Calculated properties

crystal, symmetry, functional, remark, result
Ta₂AlC MAX phase, -, HISS, -, cell volume 113.0 Å³; number of atoms in the cell 8
orthorhombic silicon monotelluride, Cmc2₁, r2SCAN+D4, -, cell volume 231.7 Å³; number of formula units Z 4
monoclinic InGa₂Te₃, C2/m, r2SCAN+rVV10, -, cell volume 777.6 Å³; number of atoms in the cell 24; volume per atom 32.40 Å³
monoclinic La₃Ru₂Sn₃, C2/m, PET-OMat-S (machine-learned potential), -, cell volume (16 atoms) 421.3 Å³
rhombohedral Ru₂FeNiSi₈, R3m, PBE, -, "cell volume (hexagonal axes, Z = 3) 508.8 Å³"
orthorhombic phosphine, Ama2, vdW-DF3-opt2, -, cell volume 216.3 Å³; number of formula units Z 4
rhombohedral Hf₄Mo, R3̄m, r2SCAN, -, cell volume (hexagonal axes) 308.7 Å³; number of formula units Z 3
monoclinic KTiSe₂, C2/c, PET-OMat-S (machine-learned potential), -, cell volume (Z = 4) 519.1 Å³; volume per atom 32.44 Å³
InGa3Al2Sb6, Cm, PBEsol, -, cell volume 714.9 Å³; number of atoms in the cell 24
monoclinic YTaSe₂S₄, Pm, r2SCAN+D3(BJ), -, cell volume (8 atoms) 174.4 Å³; volume per atom 21.80 Å³
trigonal InGaSe₂, P3̄m1, PBE+D3(BJ), -, cell volume 215.5 Å³; number of formula units Z 2; volume per atom 26.93 Å³
rhombohedral Zn₂ScAl₃O₈, R3̄m, MACE-MPA-0 (machine-learned potential), -, "cell volume (hexagonal axes, 42 atoms) 436.3 Å³; volume per atom 10.39 Å³"
tetragonal Sc₂PbH₂, I4/mmm, r2SCAN, -, cell volume 143.8 Å³; number of atoms in the cell 10; volume per atom 14.38 Å³
hexagonal Nb₂Fe₃Ga, P6₃/mmc, r2SCAN, -, cell volume (12 atoms) 166.8 Å³
PbIn16Se7S16, Cmm2, HSEsol, -, cell volume (80 atoms) 2394 Å³
monoclinic LiV₄O₄F, P2₁/m, r2SCAN+U, -, cell volume (Z = 2) 195.6 Å³; volume per atom 9.780 Å³
tetragonal Sr₃Ag₂O₄Cl₂, I4/mmm, r2SCAN, -, cell volume (22 atoms) 385.7 Å³
triclinic C₁₀H₁₀CuN₂O₄, P1̄, r2SCAN+rVV10, -, cell volume (Z = 2) 536.8 Å³
Mg3ZnO4, Pmmm, HSE06, -, cell volume 75.25 Å³; number of atoms in the cell 8
tetragonal Hg₂BeTe₃, I4/mmm, MACE-MPA-0 (machine-learned potential), -, cell volume 320.9 Å³; number of atoms in the cell 12
orthorhombic LiScSiO₄, Pmn2₁, r2SCAN, -, cell volume 158.1 Å³; number of formula units Z 2
Sr(PF6)2, P-4m2, r2SCAN+rVV10, -, cell volume (15 atoms) 204.1 Å³
trigonal Cd₂MgSeTe₂, P3m1, revTPSS, -, cell volume (Z = 1) 195.3 Å³
monoclinic bismuth phosphate, P2₁/m, r2SCAN+rVV10, -, cell volume (Z = 2) 159.2 Å³
cubic NiV₃O₆, Ia3̄, r2SCAN, -, cell volume (Z = 8) 800.8 Å³
FeAlGe2, Cmce, r2SCAN, -, cell volume (32 atoms) 492.8 Å³; volume per atom 15.40 Å³
trigonal Pb₅SnS₅Te, P3m1, HISS, -, cell volume (12 atoms) 346.9 Å³; volume per atom 28.91 Å³
Co21In2B6, Fm-3m, r2SCAN, -, cell volume 1170 Å³; number of formula units Z 4
hexagonal WTaSe₂Te₂, P6̄m2, rev-vdW-DF2, -, cell volume 141.9 Å³; number of formula units Z 1; volume per atom 23.66 Å³
trigonal NbMoSe₄, P3̄m1, GFN1-xTB (tight binding), doubtful: it relaxed to a cell whose proportions differ from the given one's by over 8%, cell volume 225.2 Å³; number of formula units Z 2; volume per atom 18.77 Å³
tetragonal LuCo₂Ge₂, I4/mmm, PBE, -, cell volume (Z = 2) 154.5 Å³
tetragonal Sr-122, I4/mmm, PBE0, -, cell volume 207.3 Å³; number of formula units Z 2